Computed values

At the DFT-PBE level, RhSbSe (P2$_1$3) shows a total magnetic moment of 0.00 μB per formula unit.

At the r²SCAN+rVV10 level, Lu$_5$GaTe$_4$ (C2/m) shows a total magnetic moment of 0.00 μB per formula unit.

At the r²SCAN+rVV10 level, Cs$_2$Sb$_3$Te$_6$ (C2/m) shows a total magnetic moment of 0.00 μB per formula unit.

According to WC, PtPdNi$_2$ (C2/m) (remark: another spin order may be lower) has a total magnetic moment of 2.07 μB per formula unit.